Q: What does r²SCAN give for tetragonal Ni4Sb [I4/m, tetragonal]?
A: The E above hull is 52 meV atom⁻¹, the E_coh per atom is 4.28 eV/atom, the density of states at the Fermi level is 0.79 per eV per atom, the band-structure Sommerfeld coefficient γ_band is 9.30 mJ/(mol K²), the calculated density is 9.78 g/cm³ and the ΔH_f (incl. SOC) is -0.047 eV/atom.

Q: What does r²SCAN give for AuSn4 with Ni on 1 of 4 Au sites and Pb on 5 of 16 Sn sites?
A: The volume change relative to the constituent elements is -0.25 %, the enthalpy of formation is -0.0688 eV/atom and the ΔE vs. competing phases is 0.0368 eV/atom.

Task: estimate the r²SCAN result for monoclinic MnNi3Cu [C2, monoclinic].
Answer: E above hull 119 meV atom⁻¹, E_coh per atom 4.26 eV/atom, density of states at the Fermi level 0.81 per eV per atom, band-structure Sommerfeld coefficient γ_band 9.55 mJ/(mol K²) and calculated density 8.62 g/cm³

Q: What does r²SCAN give for hexagonal Nb2ZnAl3 [P6_3/mmc, hexagonal]?
A: The E above hull is 25 meV atom⁻¹, the E_coh per atom is 4.59 eV/atom, the density of states at the Fermi level is 0.29 per eV per atom, the band-structure Sommerfeld coefficient γ_band is 4.02 mJ/(mol K²) and the calculated density is 5.96 g/cm³.

Q: What does r²SCAN give for tetragonal Ag5ZnGa8 [I-4, tetragonal]?
A: The E above hull is 108 meV atom⁻¹, the E_coh per atom is 2.66 eV/atom, the density of states at the Fermi level is 0.35 per eV per atom, the band-structure Sommerfeld coefficient γ_band is 11.5 mJ/(mol K²) and the calculated density is 7.59 g/cm³.

Q: What does r²SCAN give for Y3Ni2Cu9 [Immm]?
A: The E above hull is 44 meV atom⁻¹, the E_coh per atom is 4.24 eV/atom, the density of states at the Fermi level is 0.46 per eV per atom, the band-structure Sommerfeld coefficient γ_band is 15.0 mJ/(mol K²) and the calculated density is 7.48 g/cm³.

Q: What does r²SCAN+DMFT at 600 K with a fixed double counting give for LaMg4Ni2 [I4/mmm] (double counting: fixed, bands: r2scan, kelvin: 600)?
A: The spectral weight on magnetic ions normalised to the total at the poorer edge of the DMFT energy gap, assigned 0 if there is no gap or a broad band sets it is 0.00 % and the electronic heat capacity coefficient by DMFT is 15.82 mJ/(mol K²).

Task: estimate the r²SCAN result for orthorhombic ScPd4 [Imma, orthorhombic].
Answer: E above hull 66 meV atom⁻¹, E_coh per atom 4.73 eV/atom, density of states at the Fermi level 0.56 per eV per atom, band-structure Sommerfeld coefficient γ_band 6.60 mJ/(mol K²) and calculated density 9.89 g/cm³

Q: What does r²SCAN give for orthorhombic Sc4Sb3Se [Cmmm, orthorhombic]?
A: The E above hull is 15 meV atom⁻¹, the E_coh per atom is 4.58 eV/atom, the density of states at the Fermi level is 0.29 per eV per atom, the band-structure Sommerfeld coefficient γ_band is 5.44 mJ/(mol K²), the calculated density is 5.35 g/cm³ and the ΔH_f (incl. SOC) is -1.293 eV/atom.

Q: What does PBEsol+DMFT give for MoGe2 [Fddd]?
A: The coefficient of the T-linear term in the electronic heat capacity is 0.903 mJ/(mol K²).

Task: estimate the r²SCAN result for Li3CrV2Se6 [C2/m].
Answer: E_coh per atom 3.86 eV/atom, density of states at the Fermi level 0.26 per eV per atom, band-structure Sommerfeld coefficient γ_band 7.3 mJ/(mol K²) and calculated density 4.83 g/cm³

Task: estimate the r²SCAN+U result for orthorhombic Tl3NpI8 [C222, orthorhombic].
Answer: E above hull 70 meV atom⁻¹, density of states at the Fermi level 0.34 per eV per atom, band-structure Sommerfeld coefficient γ_band 9.7 mJ/(mol K²), calculated density 5.44 g/cm³ and density of states at the Fermi energy including spin-orbit interaction 0.35 per eV per atom

Task: estimate the PBEsol+DMFT result for orthorhombic TaNb2Co6Ga3 [Immm, orthorhombic].
Answer: coefficient of the T-linear term in the electronic heat capacity 78.54 mJ/(mol K²)

Task: estimate the r²SCAN+rVV10 result for orthorhombic Sr2ZnBi2 [Ibam, orthorhombic].
Answer: E above hull 0.0 meV atom⁻¹, E_coh per atom 2.99 eV/atom, density of states at the Fermi level 0.03 per eV per atom, band-structure Sommerfeld coefficient γ_band 0.30 mJ/(mol K²), calculated density 6.60 g/cm³ and ΔH_f (incl. SOC) -0.841 eV/atom

Q: What does r²SCAN give for trigonal Y2Pd6Sn [P-3m1, trigonal]?
A: The E above hull is 77 meV atom⁻¹, the E_coh per atom is 4.79 eV/atom, the density of states at the Fermi level is 0.42 per eV per atom, the band-structure Sommerfeld coefficient γ_band is 8.82 mJ/(mol K²), the calculated density is 9.20 g/cm³ and the ΔH_f (incl. SOC) is -0.771 eV/atom.

Q: What does r²SCAN give for monoclinic Ag13Ga5 [Pm, monoclinic]?
A: The E above hull is 2 meV atom⁻¹, the E_coh per atom is 2.87 eV/atom, the density of states at the Fermi level is 0.23 per eV per atom, the band-structure Sommerfeld coefficient γ_band is 9.9 mJ/(mol K²) and the calculated density is 9.59 g/cm³.

Q: What does r²SCAN give for orthorhombic ZrAgAl [Pnma, orthorhombic]?
A: The E above hull is 61 meV atom⁻¹, the E_coh per atom is 4.36 eV/atom, the density of states at the Fermi level is 0.34 per eV per atom, the band-structure Sommerfeld coefficient γ_band is 2.43 mJ/(mol K²) and the calculated density is 6.74 g/cm³.

Task: estimate the r²SCAN result for hexagonal Ba2PdCuP2 [P-6m2, hexagonal].
Answer: E above hull 11 meV atom⁻¹, E_coh per atom 4.13 eV/atom, density of states at the Fermi level 0.22 per eV per atom, band-structure Sommerfeld coefficient γ_band 3.18 mJ/(mol K²) and calculated density 5.86 g/cm³

Task: estimate the PBEsol+DMFT result for the (11-20) face of hexagonal NbCuSe2 [P6_3mc, hexagonal] (3.5 Å thick).
Answer: coefficient of the T-linear term in the electronic heat capacity 25.120 mJ/(mol K²)

Q: What does r²SCAN+rVV10 give for trigonal CsK6O2 [P-31m, trigonal]?
A: The E above hull is 42 meV atom⁻¹, the E_coh per atom is 2.10 eV/atom, the density of states at the Fermi level is 0.28 per eV per atom, the band-structure Sommerfeld coefficient γ_band is 5.94 mJ/(mol K²) and the calculated density is 1.34 g/cm³.

Q: What does r²SCAN give for hexagonal ordered ZrZnIn0.5Ga0.5 [P-6m2, hexagonal]?
A: The E above hull is 49 meV atom⁻¹, the E_coh per atom is 3.69 eV/atom, the density of states at the Fermi level is 0.36 per eV per atom, the band-structure Sommerfeld coefficient γ_band is 2.58 mJ/(mol K²) and the calculated density is 7.53 g/cm³.

Task: estimate the r²SCAN+U+rVV10 result for Mn2AuBr8 [C2/m].
Answer: E above hull 93 meV atom⁻¹, density of states at the Fermi level 0.23 per eV per atom, band-structure Sommerfeld coefficient γ_band 5.8 mJ/(mol K²), calculated density 4.76 g/cm³ and ΔH_f (incl. SOC) -0.656 eV/atom

Task: estimate the r²SCAN result for tetragonal Pd5InP [P4/mmm, tetragonal].
Answer: E above hull 0.0 meV atom⁻¹, E_coh per atom 4.36 eV/atom, density of states at the Fermi level 0.15 per eV per atom, band-structure Sommerfeld coefficient γ_band 2.52 mJ/(mol K²) and calculated density 10.37 g/cm³

Task: estimate the PBEsol+DMFT result for L21 TiCo2Al ((001) in-plane biaxial strain of +2.4%).
Answer: coefficient of the T-linear term in the electronic heat capacity 17.324 mJ/(mol K²)

Q: What does r²SCAN give for Ta5Fe6Al [Immm]?
A: The E above hull is 64 meV atom⁻¹, the E_coh per atom is 6.05 eV/atom, the density of states at the Fermi level is 0.62 per eV per atom, the band-structure Sommerfeld coefficient γ_band is 17.5 mJ/(mol K²), the calculated density is 12.58 g/cm³ and the ΔH_f (incl. SOC) is -0.113 eV/atom.

Q: What does PBEsol+DMFT give for monoclinic PdCuO2 [C2/m, monoclinic] (same cell size and shape as PdAgO2)?
A: The coefficient of the T-linear term in the electronic heat capacity is 1.712 mJ/(mol K²).

Task: estimate the r²SCAN+rVV10 result for rhombohedral Sr2Ni2Zn [R-3m, rhombohedral].
Answer: E above hull 7 meV atom⁻¹, E_coh per atom 3.19 eV/atom, density of states at the Fermi level 0.73 per eV per atom, band-structure Sommerfeld coefficient γ_band 8.65 mJ/(mol K²) and calculated density 4.45 g/cm³

Q: What does r²SCAN give for hexagonal CaCo6As4 [P-6m2, hexagonal]?
A: The E above hull is 57 meV atom⁻¹, the E_coh per atom is 4.10 eV/atom, the density of states at the Fermi level is 0.47 per eV per atom, the band-structure Sommerfeld coefficient γ_band is 12.2 mJ/(mol K²) and the calculated density is 7.88 g/cm³.

Task: estimate the r²SCAN result for cubic Hf2MnRu [Fm-3m, cubic].
Answer: E above hull 104 meV atom⁻¹, E_coh per atom 5.96 eV/atom, density of states at the Fermi level 0.54 per eV per atom, band-structure Sommerfeld coefficient γ_band 5.04 mJ/(mol K²), calculated density 12.73 g/cm³ and ΔH_f (incl. SOC) -0.412 eV/atom

Task: estimate the PBEsol+DMFT result for trigonal PbCr2O6 [P-31m, trigonal].
Answer: coefficient of the T-linear term in the electronic heat capacity 46.458 mJ/(mol K²)

Q: What does PBEsol+DMFT give for orthorhombic CoGa2 [Fddd, orthorhombic]?
A: The coefficient of the T-linear term in the electronic heat capacity is 5.019 mJ/(mol K²).

Q: What does r²SCAN give for tetragonal TiFeCo2Ir2Ga2 [P-4m2, tetragonal]?
A: The E above hull is 25 meV atom⁻¹, the E_coh per atom is 5.38 eV/atom, the density of states at the Fermi level is 0.18 per eV per atom, the band-structure Sommerfeld coefficient γ_band is 3.44 mJ/(mol K²), the calculated density is 11.75 g/cm³ and the ΔH_f (incl. SOC) is -0.529 eV/atom.